monoclinic C16H8Ag2F6N2O4 (C2/c, monoclinic) by r2SCAN+rVV10 -> zz component of the Ag electric-field-gradient tensor in its principal axis system -13.5 ×10²¹ V/m², Ag quadrupolar asymmetry parameter η_Q 0.51, zz component of the N electric-field-gradient tensor in its principal axis system -6.64 ×10²¹ V/m², N quadrupolar asymmetry parameter η_Q 0.25, abs(C_Q) for N 3.28 MHz, highest N NQR frequency 2.67 MHz
tetragonal Ca2PdRh (P4/mmm, tetragonal) by DFT-r2SCAN -> zz component of the Pd electric-field-gradient tensor in its principal axis system 3.60 ×10²¹ V/m², Pd quadrupolar asymmetry parameter η_Q 0.00, abs(C_Q) for Pd 57.5 MHz, highest Pd NQR frequency 17.3 MHz